Computed values

According to r2SCAN, Y3Ga2 (space group P4/mbm, #127) has a 4d-projected local density of states at the Fermi level per eV per yttrium atom of 0.85, a 4s-projected local density of states at the Fermi level per eV per gallium atom of 0.010 and a 4p-projected local density of states at the Fermi level per eV per gallium atom of 0.51.
At the r2SCAN level, LaMgSn (space group Pnma, #62) shows a 5d-projected local density of states at the Fermi level per eV per lanthanum atom of 0.88, a 4f-projected local density of states at the Fermi level per eV per lanthanum atom of 0.055, a 5s-projected local density of states at the Fermi level per eV per tin atom of 0.012 and a 5p-projected local density of states at the Fermi level per eV per tin atom of 0.14.
According to r2SCAN, Sr3Mg7Au4 (space group C2/m, #12) has a 4d-projected local density of states at the Fermi level per eV per strontium atom of 0.85 and a 5d-projected local density of states at the Fermi level per eV per gold atom of 0.046.
According to r2SCAN, NiAuZn (space group Cm) has a 3d-projected local density of states at the Fermi level per eV per nickel atom of 0.46, a 5d-projected local density of states at the Fermi level per eV per gold atom of 0.068 and a 3d-projected local density of states at the Fermi level per eV per zinc atom of 0.006.
According to r2SCAN, Mg4RhPtIn2 (space group P-6m2) has a 4d-projected local density of states at the Fermi level per eV per rhodium atom of 0.53, a 5d-projected local density of states at the Fermi level per eV per platinum atom of 0.21, a 5s-projected local density of states at the Fermi level per eV per indium atom of 0.069 and a 5p-projected local density of states at the Fermi level per eV per indium atom of 0.78.
At the r2SCAN level, Fe13Pt3 (space group Amm2, #38) shows a 3d-projected local density of states at the Fermi level per eV per iron atom of 0.46 and a 5d-projected local density of states at the Fermi level per eV per platinum atom of 0.30.
At the r2SCAN level, La2In8Al (space group P4/mmm, #123) shows a 5d-projected local density of states at the Fermi level per eV per lanthanum atom of 0.48, a 4f-projected local density of states at the Fermi level per eV per lanthanum atom of 0.15, a 5s-projected local density of states at the Fermi level per eV per indium atom of 0.091, a 5p-projected local density of states at the Fermi level per eV per indium atom of 0.28 and a 3p-projected local density of states at the Fermi level per eV per aluminum atom of 0.15.
According to r2SCAN, PdAgAu4 (space group C2/m, #12) has a 4d-projected local density of states at the Fermi level per eV per palladium atom of 0.29, a 4d-projected local density of states at the Fermi level per eV per silver atom of 0.042 and a 5d-projected local density of states at the Fermi level per eV per gold atom of 0.077.
According to r2SCAN, TiRh2Al8 (space group Immm, #71) has a 3d-projected local density of states at the Fermi level per eV per titanium atom of 0.96, a 4d-projected local density of states at the Fermi level per eV per rhodium atom of 0.21 and a 3p-projected local density of states at the Fermi level per eV per aluminum atom of 0.17.
At the r2SCAN level, CsCd2 (space group Imma) shows a 4d-projected local density of states at the Fermi level per eV per cadmium atom of 0.002.
At the r2SCAN level, Ti3Nb3Pt2 (space group R32) shows a 3d-projected local density of states at the Fermi level per eV per titanium atom of 0.53, a 4d-projected local density of states at the Fermi level per eV per niobium atom of 0.58 and a 5d-projected local density of states at the Fermi level per eV per platinum atom of 0.18.
At the r2SCAN level, In3Si23 (space group Pm-3n, #223) shows a 5s-projected local density of states at the Fermi level per eV per indium atom of 0.019, a 5p-projected local density of states at the Fermi level per eV per indium atom of 0.62 and a 3p-projected local density of states at the Fermi level per eV per silicon atom of 0.12.
At the r2SCAN level, Ba7Ge6 (space group Pnma) shows a 5d-projected local density of states at the Fermi level per eV per barium atom of 0.44, a 4s-projected local density of states at the Fermi level per eV per germanium atom of 0.011 and a 4p-projected local density of states at the Fermi level per eV per germanium atom of 0.66.
According to r2SCAN, LaRhIrAl5 (space group Imm2) has a 5d-projected local density of states at the Fermi level per eV per lanthanum atom of 0.51, a 4f-projected local density of states at the Fermi level per eV per lanthanum atom of 0.11, a 4d-projected local density of states at the Fermi level per eV per rhodium atom of 0.39, a 5d-projected local density of states at the Fermi level per eV per iridium atom of 0.42 and a 3p-projected local density of states at the Fermi level per eV per aluminum atom of 0.30.
According to r²SCAN+rVV10, TaSe2 (space group R-3m, #166) has a 5d-projected local density of states at the Fermi level per eV per tantalum atom of 1.17 and a 4p-projected local density of states at the Fermi level per eV per selenium atom of 0.19.
According to r2SCAN, Sr4IrIn (space group C2/c, #15) has a 4d-projected local density of states at the Fermi level per eV per strontium atom of 0.32, a 5d-projected local density of states at the Fermi level per eV per iridium atom of 0.16, a 5s-projected local density of states at the Fermi level per eV per indium atom of 0.016 and a 5p-projected local density of states at the Fermi level per eV per indium atom of 0.53.
At the r2SCAN level, KCa2Fe4As4F2 (space group I4/mmm, #139) shows a 3d-projected local density of states at the Fermi level per eV per calcium atom of 0.047, a 3d-projected local density of states at the Fermi level per eV per iron atom of 1.08, a 4s-projected local density of states at the Fermi level per eV per arsenic atom of 0.011, a 4p-projected local density of states at the Fermi level per eV per arsenic atom of 0.084 and a 2p-projected local density of states at the Fermi level per eV per fluorine atom of 0.002.
At the r2SCAN level, Hf2ZrZn9 (space group R-3m, #166) shows a 5d-projected local density of states at the Fermi level per eV per hafnium atom of 1.22, a 4d-projected local density of states at the Fermi level per eV per zirconium atom of 1.51 and a 3d-projected local density of states at the Fermi level per eV per zinc atom of 0.015.
According to r2SCAN, Rb2Na(O2)4 (space group C2/m) has a 2p-projected local density of states at the Fermi level per eV per oxygen atom of 0.42.
According to r2SCAN, ThRu3B2 (space group P6/mmm, #191) has a 6d-projected local density of states at the Fermi level per eV per thorium atom of 0.40, a 5f-projected local density of states at the Fermi level per eV per thorium atom of 0.25, a 4d-projected local density of states at the Fermi level per eV per ruthenium atom of 0.89 and a 2p-projected local density of states at the Fermi level per eV per boron atom of 0.17.
At the r2SCAN level, Sr2CaPt9 (space group R-3m) shows a 4d-projected local density of states at the Fermi level per eV per strontium atom of 0.12, a 3d-projected local density of states at the Fermi level per eV per calcium atom of 0.11 and a 5d-projected local density of states at the Fermi level per eV per platinum atom of 0.61.
According to r2SCAN, Mn2FeAl3 (space group P4/mmm, #123) has a 3d-projected local density of states at the Fermi level per eV per manganese atom of 0.65, a 3d-projected local density of states at the Fermi level per eV per iron atom of 0.79 and a 3p-projected local density of states at the Fermi level per eV per aluminum atom of 0.17.
At the r2SCAN level, C14 Laves phase NbFe2 shows a 4d-projected local density of states at the Fermi level per eV per niobium atom of 1.31 and a 3d-projected local density of states at the Fermi level per eV per iron atom of 0.55.
At the r2SCAN level, DyFe2Si2 (space group I4/mmm, #139) shows a 5d-projected local density of states at the Fermi level per eV per dysprosium atom of 0.32, a 3d-projected local density of states at the Fermi level per eV per iron atom of 0.31 and a 3p-projected local density of states at the Fermi level per eV per silicon atom of 0.14.
According to r2SCAN, Mg2NiCu (space group Fm-3m, #225) has a 3d-projected local density of states at the Fermi level per eV per nickel atom of 0.57 and a 3d-projected local density of states at the Fermi level per eV per copper atom of 0.068.
At the r2SCAN level, Nb10Si7 (space group P-31m, #162) shows a 4d-projected local density of states at the Fermi level per eV per niobium atom of 0.80 and a 3p-projected local density of states at the Fermi level per eV per silicon atom of 0.11.
According to r2SCAN, Sc4N (space group C2/c, #15) has a 3d-projected local density of states at the Fermi level per eV per scandium atom of 0.94 and a 2p-projected local density of states at the Fermi level per eV per nitrogen atom of 0.047.
At the r2SCAN level, AlB2-type NbB2 (space group P6/mmm, #191) shows a 4d-projected local density of states at the Fermi level per eV per niobium atom of 0.72 and a 2p-projected local density of states at the Fermi level per eV per boron atom of 0.12.
According to r2SCAN, Y2Pt4Ga3Ge (space group P-4m2, #115) has a 4d-projected local density of states at the Fermi level per eV per yttrium atom of 0.48, a 5d-projected local density of states at the Fermi level per eV per platinum atom of 0.16, a 4s-projected local density of states at the Fermi level per eV per gallium atom of 0.027, a 4p-projected local density of states at the Fermi level per eV per gallium atom of 0.27, a 4s-projected local density of states at the Fermi level per eV per germanium atom of 0.010 and a 4p-projected local density of states at the Fermi level per eV per germanium atom of 0.17.
At the r2SCAN level, Ta4GaSiC2 (space group P-6m2, #187) shows a 5d-projected local density of states at the Fermi level per eV per tantalum atom of 0.48, a 4s-projected local density of states at the Fermi level per eV per gallium atom of 0.022, a 4p-projected local density of states at the Fermi level per eV per gallium atom of 0.11, a 3p-projected local density of states at the Fermi level per eV per silicon atom of 0.29 and a 2p-projected local density of states at the Fermi level per eV per carbon atom of 0.069.
At the r2SCAN level, LaPt4Zn6 (space group P-6m2, #187) shows a 5d-projected local density of states at the Fermi level per eV per lanthanum atom of 0.55, a 4f-projected local density of states at the Fermi level per eV per lanthanum atom of 0.061, a 5d-projected local density of states at the Fermi level per eV per platinum atom of 0.14 and a 3d-projected local density of states at the Fermi level per eV per zinc atom of 0.007.
At the r2SCAN level, La6Zn5Bi (space group Cmmm) shows a 5d-projected local density of states at the Fermi level per eV per lanthanum atom of 1.02, a 4f-projected local density of states at the Fermi level per eV per lanthanum atom of 0.092, a 3d-projected local density of states at the Fermi level per eV per zinc atom of 0.011, a 6s-projected local density of states at the Fermi level per eV per bismuth atom of 0.016 and a 6p-projected local density of states at the Fermi level per eV per bismuth atom of 0.16.